r2SCAN+rVV10 run on Sr₃BeN₂O (P4/mmm, no. 123) finished: volume of the conventional unit cell = 119.0 Å³, number of atoms in the cell = 7, volume per atom = 17.01 Å³
PET-MAD-S 1.6 (machine-learned potential) run on zinc-blende BP (F4̄3m, no. 216) finished: unit cell volume (Z = 4) = 93.62 Å³
PET-OMat-S (machine-learned potential) run on Mg₃VRh₄ (R3̄m, no. 166) finished: conventional cell volume (hexagonal axes, 24 atoms) = 351.8 Å³
HISS run on RuPb₂ (P4₂/mnm, no. 136) finished: unit cell volume = 151.6 Å³, number of atoms in the cell = 6
r2SCAN+rVV10 run on Sr₃Se₈ (P2₁/c, no. 14) finished: unit cell volume = 592.2 Å³, number of atoms in the cell = 22, volume per atom = 26.92 Å³
PBE run on TmScPt₂ (Fm3̄m, no. 225) finished: unit cell volume (Z = 4) = 308.6 Å³
r2SCAN run on Ni3Ga7 (Im-3m) finished: unit cell volume = 585.2 Å³, number of formula units Z = 4, volume per atom = 14.63 Å³
r2SCAN run on Cr2Cu2SbS6 (C2/m) finished: volume of the unit cell (22 atoms) = 471.3 Å³, volume per atom = 21.42 Å³